Calculated properties

| Compound | Symmetry | Functional | Remark | Formation energy [eV per atom] |
|---|---|---|---|---|
| LiZrPtTl | F-43m | r²SCAN+rVV10 | - | -0.65 |
| AgMgInTe3 | Cm | MACE-MPA-0 (machine-learned potential) | - | -0.50 |
| Cs4(HSeO4)(HSO4)3 | P1 | r2SCAN meta-GGA | - | -1.55 |
| LaRh6Si3Sb | P-6m2 | r2SCAN meta-GGA | - | -0.86 |
| Np2Pt2In | P4/mbm | r²SCAN-L | doubtful: it includes the strain energy of another functional's geometry | -0.80 |
| AgCu2PuCl8 | P-1 | r²SCAN+U+rVV10 | - | -1.23 |
| Ti6C5O | C2/m | r2SCAN meta-GGA | - | -1.34 |
| Li2CuSn | F-43m | r²SCAN+rVV10 | - | -0.33 |
| Ag3AuCl8 | C2/m | r²SCAN+rVV10 | - | -0.56 |
| KNa2AsBr6 | R3 | r²SCAN+rVV10 | - | -1.26 |
| YCd2Ga2 | I4/mmm | r2SCAN meta-GGA | - | -0.24 |
| CsInCl3 | I4/m | BEEF-vdW | - | -1.64 |
| CaB3O3(OH)5·4H2O | P21/c | PBE0 | - | -1.62 |
| HfGaSn | P4/nmm | r2SCAN meta-GGA | - | -0.13 |
| Y6MoO12 | R-3 | r²SCAN+D3(BJ) | - | -3.61 |
| TaNb2MoC4 | Cm | HSE06 hybrid DFT | - | -0.51 |